Task: estimate the HSE06 result for F6 Na2 Pb1 Sr1 [R3].
Answer: calculated electronic band gap 6.16 eV

Task: estimate the r²SCAN result for Ca2 O6 Sb1 Y1 [R3].
Answer: modulus of rigidity (G) 72.1 GPa, tensile modulus 185 GPa, Poisson coefficient 0.28, ρ 4.77 g/cm³, bulk modulus (K) 139 GPa and universal anisotropy factor A_U 0.29

Q: What does r²SCAN give for CaPtV2O8 [P-3m1]?
A: The splitting of the top two valence bands is 0.30 eV.

Task: estimate the r2SCAN+U result for Cu2 Nb1 O8 Sm1 Sr2 [I4/mcm].
Answer: Cu quadrupolar coupling magnitude 64.5 MHz, maximum copper nuclear quadrupole resonance (NQR) frequency 32.2 MHz, EFG V_zz (Nb) -10.6 ×10²¹ V/m², Nb quadrupolar asymmetry parameter η_Q 0.00, Nb quadrupolar coupling magnitude 81.9 MHz and maximum niobium nuclear quadrupole resonance (NQR) frequency 13.6 MHz

Q: What does r²SCAN give for Ag1 Cu4 Yb1 [F-43m]?
A: The Yb root mean square displacement (1D RMSD) at 0 K is 0.034 Å, the Cu root mean square displacement (1D RMSD) at 0 K is 0.044 Å and the Ag root mean square displacement (1D RMSD) at 0 K is 0.042 Å.

Task: estimate the r2SCAN + spin-orbit coupling result for Al2 As1 Sb1 [I-42d].
Answer: thermoelectric power of the undoped crystal at 900 K -200 μV K⁻¹

Task: estimate the r2SCAN+rVV10 result for Cd5 S4 Te1 [I-4m2] (temperature: 300 K).
Answer: phononic part of the thermal conductivity 3.5 W/mK, isotopically pure lattice thermal conductivity 3.6 W/mK, phonon thermal conductivity κ_ph in grains of size 100 nm 2.3 W/mK, lattice thermal diffusivity 2.4 mm²/s, heat capacity at constant volume (C_v) 1.45 MJ/(m³ K) and heat-capacity-weighted anharmonic linewidth-to-frequency ratio in percent 1.5

Task: estimate the HSE06 result for Nb1 Pt4 [I4/m].
Answer: lowest ω_opt(Γ) (< 0 if imaginary) 95.42 1/cm